Computed values

Compound & Symmetry & Functional & Remark & Magnetic moment [μB per formula unit] \\
\hline
orthorhombic Cs$_{2}$Na$_{2}$HfTe$_{4}$ & C222, #21 & HSE & - & 0.00 \\
Ti7CrAl24 & P4/mmm & r²SCAN & the magnetic order is undecided & 1.87 \\
ilmenite potassium metaantimonate & - & r²SCAN & - & 0.00 \\
rhombohedral ScInGaNiO$_{6}$ & R3, #146 & LDA & another spin order may be lower & 1.0 \\
rhombohedral TiSiCSn & R3m, #160 & rev-vdW-DF2 & - & 0.26 \\
trigonal VMo$_{3}$SSe$_{7}$ & P3m1, #156 & HSE & another spin order may be lower & 1.00 \\
TiTa2VO8 & P2/m & r²SCAN & another spin order may be lower & 2.82 \\
rhombohedral Cs$_{3}$RbPb$_{5}$Po(CO$_{3}$)$_{4}$F$_{4}$ & R3m, #160 & PBE0 & - & 0.00 \\
Ru15PtB24 & P3m1 & r²SCAN & - & 0.00 \\
monoclinic LaBi$_{3}$Fe$_{4}$O$_{12}$ & Pm, #6 & r2SCAN+U & - & 0.00 \\
cubic CeHg & Pm$\bar{3}$m, #221 & LDA & other calculations of this phase find no net moment & 1.14 \\
hexagonal iron selenide & P6$_{3}$/mmc, #194 & GGA-PBEsol & other calculations of this phase find no net moment & 1.79 \\
cubic Zr$_{3}$Al & Pm$\bar{3}$n, #223 & GGA-PBE & - & 0.00 \\
NpPSe & P4/nmm & WC & another spin order may be lower & 3.42 \\
orthorhombic CsKGa$_{2}$O(BO$_{3}$)$_{2}$ & C222$_{1}$, #20 & r²SCAN & - & 0.00 \\
Ni2MnGa & Fm-3m & vdW-DF-cx & - & 4.0 \\
monoclinic Y$_{2}$PtSe$_{4}$ & P2$_{1}$/m, #11 & r2SCAN+rVV10 & - & 0.00 \\
monoclinic SnGeTe$_{2}$ & Cm, #8 & rev-vdW-DF2 & - & 0.00 \\
orthorhombic TiNbAl$_{4}$ & F222, #22 & GGA-PBE & - & 0.50 \\
hexagonal WVTiC$_{3}$ & P$\bar{6}$, #174 & r²SCAN & another spin order may be lower & 2.19 \\
cubic beryllium phosphorus nitride & Fd$\bar{3}$m, #227 & GGA-PBE & - & 0.00 \\
orthorhombic Ba$_{4}$Ru$_{3}$O$_{10}$ & Cmce, #64 & revTPSS & - & 4.00 \\
tetragonal La$_{4}$TiTeSe$_{2}$ & I4/mmm, #139 & GGA-PBEsol & another spin order may be lower & 2.94 \\
RuCo2Ni3Al6 & Pmm2 & SCAN & another spin order may be lower & 1.36 \\
SnFeSr$_2$O$_6$ & No. 123 & r2SCAN+U & - & 4.0 \\
CsCl-type strontium oxide & - & r²SCAN & - & 0.00 \\
CrZn3 & Cmcm & r²SCAN & - & 0.00 \\
monoclinic Sc$_{6}$AgGa$_{3}$ & P2$_{1}$/m, #11 & r²SCAN & - & 1.40 \\
trigonal LiSmCu$_{2}$P$_{2}$ & P$\bar{3}$m1, #164 & r²SCAN & 4f moments left out & 0.00 \\
trigonal manganese antimonate & P$\bar{3}$1m, #162 & r²SCAN & other calculations of this phase find no net moment & 5.00 \\
rhombohedral KMg$_{4}$Sb$_{3}$ & R$\bar{3}$m, #166 & r2SCAN+rVV10 & - & 0.00 \\
hexagonal Y$_{2}$CF$_{2}$ & P6$_{3}$mc, #186 & r²SCAN & - & 0.00 \\